Computed values

| crystal | symmetry | case | functional | remark | result | expt. |
|---|---|---|---|---|---|---|
| GaMoHf$_2$ | P4/mmm | - | r²SCAN | - | unscreened free-electron (Drude) plasma energy 4.38 eV; minimum unscreened ħω_p over polarizations 3.62 eV; energy of the lowest plasmon mode 19.12 eV; solar absorptivity of the opaque material 47 %; T$_{lum}$ (film thickness 10 nm) 19 %; width of the photon-energy range with hyperbolic dispersion 0.00 eV | - |
| Ga2Se3 | Pnma | on the lattice of Sb2Se3 | PBE0-1/3 | - | computed minimum direct band gap 2.845 eV; median energy of optical transitions 6.701 eV | unstrained Ga2Se3 (α, sphalerite, F-43m): smallest direct gap = 2.1 eV |
| Fe2VSn | Fm-3m | - | r²SCAN | - | upper limit of the phonon spectrum 281 cm-1; average phonon frequency 192 cm-1; Θ$_D$ from the first moment of the phonon DOS 368 K; width of the widest forbidden frequency range between phonon bands 10 cm-1; vibrational zero-point energy 35.7 meV per atom; heat capacity per unit mass at constant volume and 298 K 0.329 J/g·K | - |
| a-Ge$_{13}$As$_{35}$Se$_{52}$ (at.%) | - | - | r²SCAN+rVV10 | a learned potential made the glass; its conductivities tend to be high | minimum thermal conductivity at 300 K (Cahill-Pohl model) 0.27 W/(m·K); high-temperature minimum thermal conductivity (Cahill model) 0.27 W/(m·K); longitudinal acoustic velocity 2.25 km s⁻¹; shear sound velocity 1.20 km s⁻¹ | - |
| NaHgReO4 | Cmcm | - | r²SCAN+rVV10 | - | E$_{hull}$ 106 meV per atom; cohesive energy 4.64 eV atom⁻¹; crystal density 5.85 g/cm³; formation enthalpy with spin-orbit coupling -1.582 eV atom⁻¹ | - |
| C$_{20}$H$_{14}$O$_2$ | P$\bar{1}$ | - | r²SCAN+rVV10 | - | C 2p PDOS per atom integrated over occupied states 2.8; band center ε_2p − E$_{VBM}$ of occupied C states -5.08 eV; H 1s PDOS per atom integrated over occupied states 0.7; band center ε_1s − E$_{VBM}$ of occupied H states -6.20 eV; O 2p PDOS per atom integrated over occupied states 4.7; band center ε_2p − E$_{VBM}$ of occupied O states -4.87 eV | - |
| ordered YTe$_{0.75}$S$_{0.25}$ | Cmmm | - | r²SCAN+rVV10 | - | volume-normalized absorption cross section of a small nanosphere in water (400–700 nm) 25 μm²/μm³; volume-normalized absorption cross section of a small nanosphere in water (700–1350 nm) 9.6 μm²/μm³ | - |
| Bi$_2$AcO$_4$At | P4/mmm | - | r²SCAN | - | shortest Bi–O distance 2.28 angstrom; shortest Ac–O distance 2.58 angstrom; shortest Bi–At distance 3.76 angstrom | - |
| NiIr$_5$ | Amm2 | P = 2 GPa | v2-sregTM | - | electronic DOS in a window of about ±0.2 eV centered on the Fermi energy 1.352 states/eV per atom | - |
| BaTb₂PdO₅ | P4/mbm, No. 127 | - | r²SCAN | - | rms vibrational amplitude of barium along a single axis at T = 0 K 0.037 angstrom; rms vibrational amplitude of terbium along a single axis at T = 0 K 0.030 angstrom; rms vibrational amplitude of palladium along a single axis at T = 0 K 0.031 angstrom; rms vibrational amplitude of oxygen along a single axis at T = 0 K 0.060 angstrom | - |
| NpS$_2$O$_8$ | C2/m | - | r²SCAN | - | volume magnetization μ$_{0M}$ 0.27 T | - |
| ZrRh$_3$(111) [Pm$\bar{3}$m]/magnesium pyrovanadate (001) [P$\bar{1}$] interface | - | - | r²SCAN+rVV10 | this method failed a lab check: work of separation | work of interfacial separation 1.47 J/m2 | - |
| Ag3IO6 | C2/m | - | r²SCAN | - | enthalpy of formation -0.19 eV atom⁻¹ | - |
| AgTlSe | Pnma | - | r²SCAN + spin-orbit coupling | The undoped crystal's own electrons and holes change the coefficient by 10 μV/K or more up to 10¹⁸ per cm³ at 600 K and up to 10¹⁹ at 900 K, and the second set's often at heavier doping and lower temperature too. Those values, of which some even have their sign reversed, hang on the gap, and on giving electrons and holes the same relaxation time. r2SCAN usually makes a gap too narrow. HSE06 gives these bands a gap of 0.99 eV | undoped Seebeck coefficient at 600 K in the density-of-states scattering model -565 uV/K; undoped Seebeck coefficient at 900 K in the density-of-states scattering model -389 uV/K | - |
| CrNa$_3$H$_6$ | C2/m | - | HSE06+BSE | - | binding energy E$_{bind}$ of the lowest momentum-direct exciton 2.680 eV; energy of the lowest optically active exciton 3.841 eV; energy at which optical absorption first reaches 10 per micrometre 3.728 eV | - |
| ordered K$_{1.5}$Na$_{0.5}$TcO$_4$ | C2/m | - | r²SCAN | - | K 3p PDOS per atom integrated over occupied states 6.0; band center ε_3p − E$_{VBM}$ of occupied K states -14.41 eV; Tc 4d PDOS per atom integrated over occupied states 4.5; band center ε_4d − E$_{VBM}$ of occupied Tc states -6.76 eV; O 2p PDOS per atom integrated over occupied states 4.8; band center ε_2p − E$_{VBM}$ of occupied O states -4.90 eV | - |
| Ba$_2$SiSe$_2$S$_2$ | P2$_1$/m | absolute temperature 300 K | r²SCAN+rVV10 | - | frequency below which phonons contribute 50% of κ$_L$ 30 cm-1; frequency below which phonons contribute 90% of κ$_L$ 151 cm-1 | - |
| ordered Ba$_{0.25}$Sr$_{0.75}$Al$_2$ | P3m1 | - | PBEsol | - | room-temperature resistivity 32.6 micro-ohm cm | - |
| ordered Sn$_{0.6}$Ge$_{0.4}$ | Imm2 | - | r²SCAN | - | electronic DOS in a window of about ±0.2 eV centered on the Fermi energy 0.057 states/eV per atom | - |
| orthorhombic YF3 | Pnma | Mg on Y's site | r²SCAN with HSE06 band edges | further charges may be stable | PL band width W(300 K) for electron capture by the 0 state 1.03 eV | - |
| zirconia | P4$_2$/nmc | C$_{\mathrm{i}}$ defect | HSE06 | further charges may be stable | trap level E$_t$ − E$_v$ (4+/2+) 3.69 eV; trap depth E$_c$ − E$_t$ (4+/2+) 2.02 eV; trap level E$_t$ − E$_v$ (2+/0) 3.96 eV; trap depth E$_c$ − E$_t$ (2+/0) 1.75 eV | - |
| Sn$_3$Hf$_2$O$_{10}$ | Cmmm | - | r²SCAN | - | ion-clamped dielectric constant (r²SCAN) 4.21 | - |
| AcCsTeSe | R3m | - | PBEsol | without LO-TO splitting | top zone-centre optical mode 130 cm-1 | - |
| YHSe | P$\bar{6}$m2 | absolute temperature 600 K | r²SCAN | - | frequency below which phonons contribute 50% of κ$_L$ 114 cm-1; frequency below which phonons contribute 90% of κ$_L$ 160 cm-1 | - |